Computed values

[r2SCAN meta-GGA] Al1 Cu1 S1 Se1(110) surface (space group Cc), top layer S, then Al, S and Al, from the bulk band edges: surface ionization energy = 5.48 eV
[HSE06 hybrid DFT] ordered Sn0.5Ge0.5(0001) surface (space group P63/mmc), 21.2 Å film, hydrogen-capped: surface ionization energy = 4.63 eV
[DFT (PBEsol)] rutile tin dioxide(101) surface, 5.3 Å film: surface ionization energy = 7.37 eV [lab value: SnO2 (P42/mnm): surface ionisation energy 8.6 eV]
[r2SCAN+rVV10] Hg1 In4 Te3(100) surface (space group C2/m): surface ionization energy = 4.73 eV
[HSE06 hybrid DFT] H5 Mn1 Rb3(110) surface (space group I4/mcm), top layer Rb2H2, then Rb, from the bulk band edges: surface ionization energy = 4.51 eV
[r2SCAN+rVV10] ordered Cd0.5Zn0.5Te(11-1) surface (space group Cm), top layer CdZnTe2, then CdZnTe2, from the bulk band edges: surface ionization energy = 5.45 eV
[r2SCAN meta-GGA] B1 zinc oxide(100) surface, top layer ZnO, then ZnO, from the bulk band edges: surface ionization energy = 5.31 eV [lab value: ZnO (P63mc): surface ionisation energy 7.82 eV (photothreshold)]
[HSE06 hybrid DFT] C4H8K2N4NiO10 (space group P21/c), (11-1) surface, ending in K (out of KHO) over O (out of CHON), half a plane of C2O2, H2O2, ON, KHO, C, CHN (out of CHON), HO (out of KHO) and HO, from the bulk band edges: surface ionization energy = 5.51 eV
[HSE06 hybrid DFT] Bi2 O2 Sr5(101) surface (space group P4/mmm), top layer a half-occupied layer of Bi, then Sr, from the bulk band edges: surface ionization energy = 3.63 eV
[HSE06 hybrid DFT] CaB3O3(OH)5·H2O (space group P-1), (001) surface, ending in H over H and O3H2, from the bulk band edges: surface ionization energy = 7.78 eV
[HSE12] Ba1 Cd2 Cs2 Te4(010) surface (space group C2/m), 7.1 Å film: surface ionization energy = 3.81 eV
[r2SCAN meta-GGA] hexagonal plutonium trihydride(0001) surface (space group P63/mmc), top layer H, then PuH, from the bulk band edges: surface ionization energy = 4.04 eV